compound & space group & system & method & surface electron affinity [eV] \\
\hline
K$_{2}$PdF$_{4}$ & C2/m & (110) face, slab thickness = 5.0 Å & HSE06 & 1.55 \\
YAlGeO$_{5}$ & Pbam & (100) face, terminated by half a layer of Al$_{2}$O$_{2}$ over 2 O, from the bulk band edges & HSE06 & 1.31 \\